Calculated properties

formula; symmetry; theory; remark; total spin moment [μB per formula unit]
Co3PtB2; Fmm2, No. 42; DFT-r2SCAN; another spin order may be lower; 4.25
LaAl(BO3)2; C2/c; r2SCAN+rVV10; -; 0.00
LiAlI4; I-4; r2SCAN+rVV10; -; 0.00
LiTi4CuAs2; I4/mcm; DFT-r2SCAN; the magnetic order is undecided; 0.00
CuAu-I-type MnPt; -; DFT-PBEsol; not the ground state; 4.23
VW3S8; P-6m2, No. 187; PBE+D3(BJ); another spin order may be lower; 0.80
C18H20N4NiO6; P-1, No. 2; r2SCAN+rVV10; -; 2.00
Ga2Fe2S5; P-3m1, No. 164; r2SCAN+rVV10; -; 0.00
TaHf2KN4; P6_3mc, No. 186; DFT-r2SCAN; -; 0.00
CuGeO3; P2_1/c, No. 14; DFT-r2SCAN; "doubtful: two programs disagree under PBEsol; other calculations of this phase find no net moment"; 1.0
cubic MnLaO3; -; DFT-PBEsol; -; 3.39
Tl4SiO4; P4_2/n, No. 86; DFT-r2SCAN; -; 0.00
WVC2; R-3m, No. 166; DFT-r2SCAN; -; 0.00
CaMg2FeH8; P-3m1; DFT-r2SCAN; -; 0.00
HfLa2N3; C2/c, No. 15; DFT-r2SCAN; -; 0.00
A15 GaV3; Pm-3n, No. 223; DFT-PBE; "doubtful; other calculations of this phase find no net moment"; 0.68
MnVSb2O8; Cmmm; r2SCAN+rVV10; other calculations of this phase find no net moment; 6.0
FePt2Ni; P4/mmm; WC; -; 3.96
PrSCl; P4/nmm, No. 129; DFT (LDA); another spin order may be lower; 2.00
Mg21Sr5Ge15; P4/m, No. 83; DFT-r2SCAN; -; 0.00
SrAg2SiS4; I222; r2SCAN+rVV10; -; 0.00
Re2Ti; I4/mmm, No. 139; DFT-r2SCAN; -; 0.00
MnRhSi; P-62m; DFT-r2SCAN; -; 3.98
Al3ZnEu; F222, No. 22; DFT-HSE06; another spin order may be lower; 7.04